Computed values

LiV3Co4Sb4 (I-42m)
functional: r²SCAN
mean Bader charge (Li): 0.85 e
mean Bader charge (V): 1.08 e
mean Bader charge (Co): -0.76 e
mean Bader charge (Sb): -0.26 e

Ca5Al3 (I4/mcm, #140)
functional: r²SCAN
mean Bader charge (Ca): 1.28 e
mean Bader charge (Al): -2.13 e